Computed values

Compound & Symmetry & System & Theory & Remark & Result & experiment \\
\hline
orthorhombic As$_{2}$CaSr$_{2}$ & Ibam & - & r²SCAN+rVV10 & - & volumetric mass density 3.82 g/cm³; formation energy ΔE$_{cp}$ relative to the most competing phases 56 meV atom⁻¹; cohesive energy 3.77 eV/atom & - \\
orthorhombic Bi$_{2}$SeTe$_{2}$ & Immm & - & LDA (VWN) & doubtful: the gap is so narrow that the bands may be crossed or inverted & computed lowest direct band-gap energy E$_{dir}$ 0.170 eV & Bi2SeTe2 (R-3m): band gap = 0.3 eV \\
Ca(OH)2 on SbI3 & - & - & r²SCAN+rVV10 with HSE06 band edges & - & CBM of Ca(OH)$_{2}$ relative to SbI$_{3}$ 3.03 eV & - \\
tetragonal CaGe$_{2}$IrNi & I$\bar{4}$m2 & - & r2SCAN & - & worst-axis resistivity scaling figure of merit ρ$_{0}$ × λ 14.7 ×10⁻¹⁶ Ω m²; current spin polarisation P 14 % & - \\
Cs2NaTlF6 & Fm-3m & - & r2SCAN & - & averaged Cs self-IFC 40 N/m; averaged Na self-IFC 52 N/m; averaged Tl self-IFC 302 N/m; averaged F self-IFC 70 N/m & - \\
rhombohedral Hg$_{2}$STe & R3m & - & PBEsol & - & V/N 30 Å3/atom & - \\
tetragonal BiGaPt$_{5}$ & P4/mmm & - & r2SCAN & - & PDOS(E$_{F}$) of platinum 5d orbitals per eV per atom of Pt 0.32; PDOS(E$_{F}$) of gallium 4s orbitals per eV per atom of Ga 0.016; PDOS(E$_{F}$) of gallium 4p orbitals per eV per atom of Ga 0.16; PDOS(E$_{F}$) of bismuth 6s orbitals per eV per atom of Bi 0.11; PDOS(E$_{F}$) of bismuth 6p orbitals per eV per atom of Bi 0.071 & - \\
Ba2PdZn6Ga & R-3m & - & r2SCAN & - & reflectance (λ = 450 nm) 57 %; reflectance (λ = 550 nm) 57 %; reflectance (λ = 633 nm) 59 %; reflectance (λ = 650 nm) 61 % & - \\
tetragonal As$_{2}$MgPd$_{7}$ & I4/mmm & - & r2SCAN & - & shear elastic modulus 46.4 GPa; elastic modulus (E) 126 GPa; Poisson's ratio (μ) 0.36; volumetric mass density 9.49 g/cm³; inverse volume compressibility 148 GPa; Ranganathan–Ostoja-Starzewski anisotropy index 0.23 & - \\
orthorhombic LaNb$_{3}$O$_{8}$ & Pmma & - & r2SCAN & - & volumetric mass density 5.71 g/cm³; formation energy ΔE$_{cp}$ relative to the most competing phases 92 meV atom⁻¹; cohesive energy 6.85 eV/atom; electronic density of states at the Fermi level N(E$_{F}$) 0.21 per eV per atom & - \\
1L-BiOI in contact with Au (111) & - & - & r²SCAN+rVV10 with HSE06 band edges & this method failed a lab check: a barrier's change between two contacts, against spectra & hole Schottky barrier 2.29 eV & - \\
cubic PtSnZr & F$\bar{4}$3m & temperature: 300 & r2SCAN & - & c-axis phonon thermal conductivity κ$_{ph}$ at T = 300 K (Boltzmann transport equation, r²SCAN meta-GGA) 16.74 W m-1 K-1; lattice thermal conductivity enhancement on isotopic purification at 300 K (r2SCAN) 5.5 % & - \\
Na2Ti3O7 & P21/m & - & r2SCAN & the highest polar mode's & ω$_{TO}$(Γ) 909 cm^-1 & - \\
Cs2KGaF6 & Fm-3m & - & HSE06+BSE & - & binding energy of the lowest zero-momentum exciton 2.048 eV; optical gap (lowest bright exciton) 7.075 eV; n$_{BSE}$(589 nm) 1.546 & - \\
SrSn3Te4 & P4/mmm & electrons & HSE06+SOC & - & S at carrier concentration 1e+18 cm⁻³ and T = 300 K -235 μV K⁻¹; S at carrier concentration 1e+19 cm⁻³ and T = 300 K -106 μV K⁻¹; S at carrier concentration 1e+20 cm⁻³ and T = 300 K -65 μV K⁻¹ & - \\
Ba2Ca2Sb2O & I4/mmm & at 600 K & r²SCAN+rVV10 & - & third- to second-order force ratio F$_{3}$/F$_{2}$ in percent at classical thermal displacements 22; 100 × τ$_{4ph}$⁻¹/τ$_{total}$⁻¹ for heat-carrying modes 19; percentage of lattice thermal conductivity from wave-like tunnelling 9 & - \\
monoclinic Al$_{3}$La$_{2}$Pd$_{2}$ & C2/m & - & r2SCAN & - & interband ε$_{2}$ at 3 eV 8.9; interband ε$_{2}$ at 5 eV 7.2 & - \\
tetragonal Pt$_{6}$VY & P4/mmm & - & r2SCAN & metallic, and in good metals electrons carry most of the heat & B/G 2.40; longitudinal wave velocity 4.43 km/s; shear wave velocity 2.29 km/s; average acoustic velocity 2.57 km/s; θ$_{D}$ 303 K; lower limit of lattice thermal conductivity 0.79 W m-1 K-1 & - \\
monoclinic Cd$_{4}$MgS$_{3}$Te$_{2}$ & Cm & - & r2SCAN & - & computed band gap 1.2 eV & - \\
rhombohedral FeIn$_{2}$O$_{6}$Pb & R3 & - & r²SCAN+U & - & N(E$_{F}$) including spin-orbit coupling 0.14 per eV per atom & - \\
Cu2CdSiSe2S2 & Fmm2 & at 300 K & r2SCAN & - & median phonon mean free path for heat conduction 110 nm; median group velocity v$_{g}$ of the heat carriers 2.1 km/s; median phonon lifetime (heat-carrying modes) 34 ps & - \\
Cu3ZnF8 & Cm & - & r²SCAN+U & - & mean atoms-in-molecules (AIM) basin volume for Cu 9.6 Å^3; mean atoms-in-molecules (AIM) basin volume for Zn 9.0 Å^3; mean atoms-in-molecules (AIM) basin volume for F 14.4 Å^3 & - \\
orthorhombic CuO$_{3}$Se & Pbca & - & r2SCAN & - & m$_{h}$* along c 7.3 m0; hole effective mass along a 12 m0 & - \\
monoclinic S$_{6}$Si$_{2}$Sn & C2/c & - & r2SCAN & - & centroid of the Sn-projected phonon DOS 138 cm^-1; centroid of the Si-projected phonon DOS 385 cm^-1; centroid of the S-projected phonon DOS 247 cm^-1 & - \\